Simulation summary

formula; symmetry; method; calculated energy gap [eV]
GaNi2La5; I4/mcm, #140; r2SCAN; 0.00
Mo2LaCaO6; Pm, #6; r2SCAN+U; 1.20
NaCaScCl6; P-31c; HSE06; 5.48
C33H24N4; P1; HSE06; 2.74